Task: estimate the r2SCAN result for FeGaV$_6$ in #200.
Answer: reflectance (450 nm) 58 %, reflectance (550 nm) 64 %, reflectance (633 nm) 66 % and reflectance (650 nm) 67 %

Experiment gives the interface of GaSb with InAs a valence band offset of 0.51 eV (in size, (100) face, InAs grown on GaSb at about 500 C, optical).
Task: estimate the r2SCAN+rVV10 result for F-43m GaSb(110) on F-43m InAs(110).
Answer: valence offset (film less substrate) 0.60 eV

Task: estimate the DD-RSH-CAM result for Cr$_\text{Al}$ in α-Al$_2$O$_3$ (remark: further charges may be stable).
Answer: transition level above valence band (+2/+1) 1.05 eV, transition level below conduction band (+2/+1) 9.01 eV, transition level above valence band (+1/0) 2.11 eV, transition level below conduction band (+1/0) 7.94 eV, transition level above valence band (0/-1) 6.81 eV and transition level below conduction band (0/-1) 3.25 eV

Task: estimate the r2SCAN+U shifted to the HSE06 gap result for AgCo$_2$F$_6$ in #2.
Answer: computed onset above band gap 0.07 eV, onset of direct absorption at 10 per μm 0.85 eV, direct absorption at 589 nm 19 per μm and efficiency of an ideal solar cell 0.5 μm thick by direct absorption 23.6 %

Task: estimate the r2SCAN+rVV10 result for SbTe$_4$Y$_5$ in #87.
Answer: bulk modulus 68 GPa

Task: estimate the r2SCAN result for La$_2$Na$_2$SSe$_3$ in #156 (remark: without LO-TO splitting).
Answer: highest zone-center phonon frequency 245 cm⁻¹

Task: estimate the r2SCAN+rVV10 result for AlInS$_4$Sr in #63.
Answer: electrons per atom (filled shells, In 5s) 0.9, band centre from the valence band top (filled shells, In 5s) -6.17 eV, electrons per atom (filled shells, In 5p) 1.5, electrons per atom (filled shells, Al 3p) 1.6, electrons per atom (filled shells, S 3p) 4.9 and band centre from the valence band top (filled shells, S 3p) -2.11 eV

Task: estimate the r2SCAN result for La$_4$SSe$_5$ in #6.
Answer: lowest optical phonon at the zone centre (negative if imaginary) 55.00 cm⁻¹

Task: estimate the r2SCAN result for Ca$_2$Cu$_2$Ga in #71.
Answer: elastic constant (C44) 28.2 GPa, elastic constant (C55) 18.1 GPa and elastic constant (C66) 51.1 GPa

Q: What does WC give for the (100) surface of Au3Ag in I4/mmm (4.1 Å film)?
A: The density of states within about 0.2 eV of the Fermi level is 0.313 states/eV per atom.

Q: What does r2SCAN give for Sc3Hf5N8 in R-3m?
A: The vibrational free energy (50 K) is 64 meV/atom, the vibrational free energy (100 K) is 63 meV/atom, the vibrational free energy (200 K) is 54 meV/atom, the vibrational free energy (298 K) is 38 meV/atom, the vibrational free energy (600 K) is -48 meV/atom and the vibrational free energy (1000 K) is -217 meV/atom.

Task: estimate the r2SCAN result for Ba2InReO6 in Fm-3m.
Answer: bulk modulus 160 GPa

Q: What does r2SCAN + SOC give for HgMg$_3$S$_4$ in #215?
A: The valence split off energy is 0.069 eV, the valence spin splitting is 0.00 meV and the conduction spin splitting is 0.00 meV.

Task: estimate the r2SCAN+rVV10 result for yellow-phase I$_3$PbRb.
Answer: mean phonon frequency (Rb) 57 cm-1, mean phonon frequency (Pb) 60 cm-1 and mean phonon frequency (I) 64 cm-1

Q: What does r2SCAN give for Nb$_3$O$_{24}$Sc$_{11}$ in #1?
A: The powder d is 0.68 pm/V, the largest d with pump and harmonic polarised alike is 1.37 pm/V and the Miller ratio is 0.012 pm/V.

Q: What does r2SCAN give for Y5Mg in Cm?
A: The elastic constant (C46) is 0.0 GPa.

Task: estimate the r2SCAN with HSE06 band edges result for largely disordered Zr3Cu on amorphous ZrO2 with 2 O/nm² between them (remark: a learned potential made the glass; doubtful).
Answer: hole barrier 4.257 eV

Q: What does r2SCAN give for InPt$_2$Y$_2$ in #127 (-1.5% biaxial strain in the (001) plane) (remark: doubtful)?
A: The density of states within about 0.2 eV of the Fermi level is 0.567 states/eV per atom and the energy relative to the unstrained cell is 4.716 meV/atom.

Q: What does HSE06 + SOC give for p-type conduction in BaF$_{10}$Te$_2$ in #15?
A: The Seebeck coefficient at 900 K (doping 1e+18 per cm³) is 814 μV/K, the Seebeck coefficient at 900 K (doping 1e+19 per cm³) is 615 μV/K, the Seebeck coefficient at 900 K (doping 1e+20 per cm³) is 417 μV/K and the Seebeck coefficient at 900 K (doping 1e+21 per cm³) is 217 μV/K.

Q: What does r2SCAN give for Ti8VSn2 in Immm?
A: The electrons per atom (filled shells, Sn 5p) is 3.3 and the band centre from the Fermi level (filled shells, Sn 5p) is -3.11 eV.

Q: What does r2SCAN give for Ca$_4$Pd$_3$Zn in #140?
A: The mean interband ε2 from 800 to 2500 nm is 41.

Task: estimate the HSE06 result for AsMg$_2$PPt$_5$ in #99.
Answer: computed band gap 0.0 eV

Task: estimate the r2SCAN with HSE06 band edges result for V$_\text{Cd}$ in CdMgO$_2$ in #166 (in the growth that favours it most).
Answer: formation energy with Fermi level in mid gap 2.15 eV

Q: What does r2SCAN + SOC give for CdHg$_2$S$_3$ in #9 (remark: The undoped crystal's own electrons and holes change the coefficient by 10 μV/K or more up to 10¹⁹ per cm³ at 600 K and up to 10¹⁹ at 900 K, and the second set's often at heavier doping and lower temperature too. Those values, of which some even have their sign reversed, hang on the gap, and on giving electrons and holes the same relaxation time. r2SCAN usually makes a gap too narrow. HSE06 gives these bands a gap of 0.94 eV)?
A: The undoped conductivity over relaxation time (third, 300 K) is 0.0025 ×10¹⁸ per Ω m s, the undoped conductivity over relaxation time (third, 600 K) is 0.17 ×10¹⁸ per Ω m s and the undoped conductivity over relaxation time (third, 900 K) is 0.80 ×10¹⁸ per Ω m s.